Simulation summary

| crystal | space group | system | functional | result |
|---|---|---|---|---|
| Y2Co3Ru3Ni4 | P6/mmm | superlattice, 1/1 stacking | PET-OMat-S (machine-learned potential) | GH 64.88 GPa; polycrystalline Young's modulus (Hill) 170.5 GPa; C11 237.2 GPa; C12 127.9 GPa; C13 93.40 GPa; C33 268.2 GPa |
| RaPtCl6 | R-3m | - | PET-MAD-S 1.6 (machine-learned potential) | GH 13.08 GPa; polycrystalline Young's modulus (Hill) 32.92 GPa; C11 27.89 GPa; C12 11.27 GPa; C13 19.56 GPa; C33 76.03 GPa |
| RbReF6 | Fm-3m | - | SevenNet-0 (machine-learned potential) | GH 2.70 GPa; polycrystalline Young's modulus (Hill) 7.57 GPa; C11 27.17 GPa; C12 6.14 GPa; C44 0.54 GPa; Poisson's ratio νH in the Hill approximation 0.404 |
| VCoGa2 | P4/mmm | - | PET-OMat-S (machine-learned potential) | GH 63.60 GPa; polycrystalline Young's modulus (Hill) 167.4 GPa; C11 238.5 GPa; C12 86.57 GPa; C13 135.5 GPa; C33 175.3 GPa |
| Pb3CGe2 | I-4m2 | - | MACE-MPA-0 (machine-learned potential) | GH 16.95 GPa; polycrystalline Young's modulus (Hill) 45.29 GPa; C11 77.13 GPa; C12 27.21 GPa; C13 38.21 GPa; C33 54.70 GPa |
| Zn7S3Te4 | R3m | - | Stillinger-Weber (force field) | GH 34.05 GPa; polycrystalline Young's modulus (Hill) 90.95 GPa; C11 166.5 GPa; C12 82.29 GPa; C13 58.41 GPa; C33 118.7 GPa |
| Rb3Cr3SeS5 | Cm | - | MACE-MPA-0 (machine-learned potential) | GH 29.12 GPa; polycrystalline Young's modulus (Hill) 73.83 GPa; frequency of the highest optical mode at Γ in the computed cell 300.5 cm^-1; mixing energy relative to RbCrSe2 and RbCrS2 in the R3m structure 3.125 meV/atom; Poisson's ratio νH in the Hill approximation 0.268; longitudinal acoustic velocity (polycrystalline average) 4.786 km/s |
| BiNbO4 | P2/c | - | r2SCAN meta-GGA | GH 56.01 GPa; polycrystalline Young's modulus (Hill) 147.3 GPa; Poisson's ratio νH in the Hill approximation 0.315; longitudinal acoustic velocity (polycrystalline average) 5.202 km/s; vt (polycrystal) 2.705 km/s |
| NaPbSb | P63mc | - | PET-OMAD-S (machine-learned potential) | GH 13.67 GPa; polycrystalline Young's modulus (Hill) 34.37 GPa; C11 42.64 GPa; C12 16.03 GPa; C13 17.24 GPa; C33 29.29 GPa |
| YCoOsGe2 | I-4m2 | - | MACE-MPA-0 (machine-learned potential) | GH 58.44 GPa; polycrystalline Young's modulus (Hill) 152.4 GPa; C11 194.9 GPa; C12 79.09 GPa; C13 105.5 GPa; C33 197.9 GPa |
| ordered CdS0.6Se0.2Te0.2 | Imm2 | - | DFT (PBEsol) | GH 15.91 GPa; polycrystalline Young's modulus (Hill) 43.51 GPa; Poisson's ratio νH in the Hill approximation 0.367; longitudinal acoustic velocity (polycrystalline average) 3.781 km/s; vt (polycrystal) 1.733 km/s |
| ordered TiGa0.5Al1.5 | R-3m | - | HSE03 | GH 101.3 GPa; polycrystalline Young's modulus (Hill) 237.6 GPa; C11 256.2 GPa; C12 51.48 GPa; C13 54.49 GPa; C33 253.9 GPa |
| Fe2Pd4CuAg | P4/mmm | superlattice, 1/1 stacking | MACE-MPA-0 (machine-learned potential) | GH 51.72 GPa; polycrystalline Young's modulus (Hill) 138.5 GPa; C11 221.7 GPa; C12 73.87 GPa; C13 129.2 GPa; C33 181.7 GPa |
| TiV5W6 | Immm | - | PET-OMAD-S (machine-learned potential) | GH 50.82 GPa; polycrystalline Young's modulus (Hill) 141.8 GPa; Poisson's ratio νH in the Hill approximation 0.395; longitudinal acoustic velocity (polycrystalline average) 4.660 km/s; vt (polycrystal) 1.940 km/s; θD from elastic constants 268.5 K |
| Cd6S5Se | C222 | - | Stillinger-Weber (force field) | GH 39.63 GPa; polycrystalline Young's modulus (Hill) 97.36 GPa; frequency of the highest optical mode at Γ in the computed cell 377.7 cm^-1; Poisson's ratio νH in the Hill approximation 0.228; longitudinal acoustic velocity (polycrystalline average) 4.745 km/s; vt (polycrystal) 2.816 km/s |
| In2Ga2SbAs3 | P3m1 | - | PET-OMat-S (machine-learned potential) | GH 26.37 GPa; polycrystalline Young's modulus (Hill) 67.04 GPa; C11 85.90 GPa; C12 34.59 GPa; C13 23.26 GPa; C33 106.0 GPa |
| Ta7VCr2Rh2 | Cm | - | PET-OMat-S (machine-learned potential) | GH 72.18 GPa; polycrystalline Young's modulus (Hill) 194.4 GPa; frequency of the highest optical mode at Γ in the computed cell 247.3 cm^-1; mixing energy relative to V4CrRh and Ta4CrRh in the Cmmm structure 20.69 meV/atom; Poisson's ratio νH in the Hill approximation 0.346; longitudinal acoustic velocity (polycrystalline average) 4.688 km/s |
| Li3Nb2VCo3Al3 | Imm2 | - | PET-OMat-S+D3(BJ) (machine-learned potential) | GH 98.17 GPa; polycrystalline Young's modulus (Hill) 241.8 GPa; frequency of the highest optical mode at Γ in the computed cell 547.6 cm^-1; mixing energy relative to LiNbCoAl and LiVCoAl in the F-43m structure 7.649 meV/atom; Poisson's ratio νH in the Hill approximation 0.232; longitudinal acoustic velocity (polycrystalline average) 6.975 km/s |
| ordered AlP0.8Sb0.2 | R3m | - | PET-OMAD-S (machine-learned potential) | GH 35.88 GPa; polycrystalline Young's modulus (Hill) 92.74 GPa; C11 125.1 GPa; C12 53.16 GPa; C13 41.88 GPa; C33 146.7 GPa |